Computed values

crystal & space group & theory & result \\
\hline
LaCu2In & Fm-3m & DFT-PBE & cell volume V 329.0 Å³; number of formula units Z 4; volume per atom 20.56 Å³ \\
tetragonal ordered Mg$_{0.5}$Zn$_{0.5}$O & No. 123 & DFT-PBEsol & volume of the conventional unit cell 38.18 Å³; number of atoms in the cell 4 \\
Cd4ZnHgSe5Te & Cm & PET-OMat-S (machine-learned potential) & cell volume V 718.8 Å³; number of formula units Z 2 \\
hexagonal RuSn$_8$ intermetallic & No. 189 & DFT-PBEsol & unit cell volume 223.2 Å³; number of formula units Z 1 \\
tetragonal K$_2$SrP$_4$O$_{12}$ & No. 82 & DFT-r2SCAN & unit-cell volume 562.8 Å³; number of atoms in the cell 38 \\
tetragonal ScTiAg$_4$ intermetallic & No. 123 & DFT-PBEsol & unit-cell volume 103.0 Å³; number of formula units Z 1; volume per atom 17.17 Å³ \\
Ba5(BO3)3I & C2221 & PBE0 & unit cell volume 1300 Å³; number of atoms in the cell 72 \\
trigonal Te & P3221 & DFT-PBEsol & volume of the unit cell 96.08 Å³; number of atoms in the cell 3 \\
SiGe & Cm & PET-OMat-S (machine-learned potential) & unit cell volume 351.1 Å³; number of formula units Z 8 \\
trigonal AgNiIn$_2$ intermetallic & No. 156 & DFT-PBEsol & unit-cell volume (4 atoms) 74.41 Å³ \\
monoclinic sodium chromium oxide Na$_2$Cr$_2$O$_7$ & No. 12 & DFT-PBEsol & cell volume 326.8 Å³; number of atoms in the cell 22 \\
cubic thorium oxide ThO$_2$ & No. 225 & r²SCAN+rVV10 & unit-cell volume 174.5 Å³; number of atoms in the cell 12 \\